{"compound": "F-43m InAs(100) on Pnma Sb2Se3(100)", "method": "r2SCAN+rVV10", "ideal work of separation (W_sep) [J/m2]": 0.287, "shortest interatomic distance across the interface [angstrom]": 2.85, "interface dipole [eV]": 0.293}
{"compound": "F-43m AlSb (111)B on Pnma SrCaSi (100), fit 2", "method": "r2SCAN+rVV10", "ideal work of separation (W_sep) [J/m2]": 1.42, "shortest interatomic distance across the interface [angstrom]": 2.34, "interface dipole [eV]": 2.01}
{"compound": "P6₃/mcm Sc₅Si₃ (0001) on F-43m GaP (111)B", "method": "r2SCAN+rVV10", "remark": "this method failed a lab check: work of separation", "ideal work of separation (W_sep) [J/m2]": 2.55}
{"compound": "I4/mmm Sr₂TiO₄ (001) on Imma Zn₂SnO₄ (001) [spinel (100)]", "method": "r2SCAN+rVV10", "ideal work of separation (W_sep) [J/m2]": 1.54, "shortest interatomic distance across the interface [angstrom]": 1.93, "interface dipole [eV]": -2.01}
{"compound": "I-42d CaGeN₂ (001) on F-43m BeTe (100)", "method": "r2SCAN+rVV10", "ideal work of separation (W_sep) [J/m2]": 2.03, "shortest interatomic distance across the interface [angstrom]": 1.55, "interface dipole [eV]": -1.89}
{"compound": "P4/mmm PdHg(110) on R-3m Sb2Te2Se(0001)", "method": "r2SCAN+rVV10", "remark": "this method failed a lab check: work of separation", "ideal work of separation (W_sep) [J/m2]": 0.81}
{"compound": "Pnma Ca₂SiO₄ (100) on R-3c AlF₃ (11-20)", "method": "r2SCAN+rVV10", "ideal work of separation (W_sep) [J/m2]": 2.04, "shortest interatomic distance across the interface [angstrom]": 1.83, "interface dipole [eV]": -4.24}
{"compound": "Fm-3m Pt (111) on Fm-3m CeO₂ (111), fit 3", "method": "r2SCAN+rVV10", "remark": "this method failed a lab check: work of separation", "ideal work of separation (W_sep) [J/m2]": 1.59}
{"compound": "P-43n Ag₃PO₄ (100) on P4₂/nmc ZrO₂ (001)", "method": "r2SCAN+rVV10", "ideal work of separation (W_sep) [J/m2]": 1.18, "shortest interatomic distance across the interface [angstrom]": 2.22, "interface dipole [eV]": -0.65}
{"compound": "P4₂/mnm TiO₂ (110) on Ibam Ba₂ZnSb₂ (110)", "method": "r2SCAN+rVV10", "ideal work of separation (W_sep) [J/m2]": 0.85, "shortest interatomic distance across the interface [angstrom]": 2.56, "interface dipole [eV]": 2.45}
{"compound": "Pnma TiSi(210) on Fm-3m Al(111), fit 2", "method": "r2SCAN+rVV10", "ideal work of separation (W_sep) [J/m2]": 2.15, "shortest interatomic distance across the interface [angstrom]": 2.42, "contact potential difference Φ(film) − Φ(substrate) [eV]": 0.337}
{"compound": "F-43m ZnSe (100) on P4₂/nmc Zn₃P₂ (001)", "method": "r2SCAN+rVV10", "ideal work of separation (W_sep) [J/m2]": 1.62, "shortest interatomic distance across the interface [angstrom]": 2.28, "interface dipole [eV]": 1.86}
{"compound": "Cmc2₁ MoP₂ (111) on Pmc2₁ ScAlN₂ (010) [wurtzite (10-10)]", "method": "r2SCAN+rVV10", "remark": "this method failed a lab check: work of separation", "ideal work of separation (W_sep) [J/m2]": 1.95}
{"compound": "P2/c ScTaO₄ (11-1) on P2₁/m Zn₃Mo₂O₉ (101)", "method": "r2SCAN+rVV10", "ideal work of separation (W_sep) [J/m2]": 1.01, "shortest interatomic distance across the interface [angstrom]": 1.97, "interface dipole [eV]": 0.51}
{"compound": "I4/mmm Y₂BiO₂ (001) on R-3c CaCO₃ (10-14)", "method": "r2SCAN+rVV10", "remark": "this method failed a lab check: work of separation", "ideal work of separation (W_sep) [J/m2]": 0.761}
{"compound": "Sb(0001) on BaO-ended BaZrO3(001) (cubic perovskite structure)", "method": "r2SCAN+rVV10", "remark": "this method failed a lab check: a work of adhesion's change between two substrates", "separation work [J/m2]": 0.310, "work of adhesion (limited to the metal's work of cohesion) [J/m2]": 0.310}
{"compound": "P6/mmm TiB₂ (0001) on Fm-3m ScB₁₂ (111)", "method": "r2SCAN+rVV10", "ideal work of separation (W_sep) [J/m2]": 9.00, "shortest interatomic distance across the interface [angstrom]": 2.35, "contact potential difference Φ(film) − Φ(substrate) [eV]": -1.18}
{"compound": "P6₃/mmc V₂AlC (0001) on Cmcm ZrSi₂ (021)", "method": "r2SCAN+rVV10", "ideal work of separation (W_sep) [J/m2]": 4.51, "shortest interatomic distance across the interface [angstrom]": 2.33, "contact potential difference Φ(film) − Φ(substrate) [eV]": 0.16}
{"compound": "P-6m2 NbN(10-10) on Fm-3m Pd(100)", "method": "r2SCAN+rVV10", "ideal work of separation (W_sep) [J/m2]": 2.72, "shortest interatomic distance across the interface [angstrom]": 2.03, "contact potential difference Φ(film) − Φ(substrate) [eV]": 0.356}
{"compound": "Fm-3m CsF(100) on P63/mmc MoTe2(0001)", "method": "r2SCAN+rVV10", "ideal work of separation (W_sep) [J/m2]": 0.230, "shortest interatomic distance across the interface [angstrom]": 3.94, "interface dipole [eV]": -0.237}
{"compound": "R-3c AlF₃ (01-12) on P6₃mc AlN (10-10)", "method": "r2SCAN+rVV10", "ideal work of separation (W_sep) [J/m2]": 1.38, "shortest interatomic distance across the interface [angstrom]": 1.75, "interface dipole [eV]": 2.26}
{"compound": "Cmcm SrSn (010) on R-3m RbLuSe₂ (10-14)", "method": "r2SCAN+rVV10", "remark": "this method failed a lab check: work of separation", "ideal work of separation (W_sep) [J/m2]": 0.39}
{"compound": "Fm-3m GeTe (100) on Fm-3m CaO (100)", "method": "r2SCAN+rVV10", "ideal work of separation (W_sep) [J/m2]": 0.571, "shortest interatomic distance across the interface [angstrom]": 1.86, "interface dipole [eV]": 1.60}
{"compound": "Cmcm BaPd(111) on P21/m Ir4Si5(001)", "method": "r2SCAN+rVV10", "ideal work of separation (W_sep) [J/m2]": 2.24, "shortest interatomic distance across the interface [angstrom]": 2.32, "contact potential difference Φ(film) − Φ(substrate) [eV]": -1.76}
{"compound": "Fm-3m PbS (100) on Fm-3m AgBr (100), fit 2", "method": "r2SCAN+rVV10", "ideal work of separation (W_sep) [J/m2]": 0.530, "shortest interatomic distance across the interface [angstrom]": 2.62, "interface dipole [eV]": -1.06}
{"compound": "Fm-3m DyH2(111) on Fd-3m Ge(111)", "method": "r2SCAN+rVV10", "remark": "this method failed a lab check: work of separation", "ideal work of separation (W_sep) [J/m2]": 1.78}
{"compound": "P6₃/mmc Ti₂GaN (0001) on Fm-3m ZrC (100)", "method": "r2SCAN+rVV10", "ideal work of separation (W_sep) [J/m2]": 3.65, "shortest interatomic distance across the interface [angstrom]": 2.17, "contact potential difference Φ(film) − Φ(substrate) [eV]": 0.759}
{"compound": "Ag (001) on a MgF₂ (110) substrate", "method": "r2SCAN+rVV10", "remark": "this method failed a lab check: a work of adhesion's change between two substrates", "separation work [J/m2]": 0.520, "work of adhesion (limited to the metal's work of cohesion) [J/m2]": 0.517, "Young–Dupré contact angle [°]": 127}
{"compound": "Pm-3m TaIr₃ (100) on I4/mcm Cr₅B₃ (001)", "method": "r2SCAN+rVV10", "ideal work of separation (W_sep) [J/m2]": 6.89, "shortest interatomic distance across the interface [angstrom]": 2.45, "contact potential difference Φ(film) − Φ(substrate) [eV]": 0.608}
{"compound": "Fm-3m YP(100) on Pm-3m BaSnO3(100)", "method": "r2SCAN+rVV10", "remark": "this method failed a lab check: work of separation", "ideal work of separation (W_sep) [J/m2]": 2.23}
{"compound": "Immm Nb₃B₄ (101) on P6/mmm NbAu₂ (10-11)", "method": "r2SCAN+rVV10", "ideal work of separation (W_sep) [J/m2]": 4.04, "shortest interatomic distance across the interface [angstrom]": 2.18, "contact potential difference Φ(film) − Φ(substrate) [eV]": -0.30}
{"compound": "Pnma Bi2S3(100) on I-42d ZnGeAs2(110)", "method": "r2SCAN+rVV10", "ideal work of separation (W_sep) [J/m2]": 0.50, "shortest interatomic distance across the interface [angstrom]": 2.31}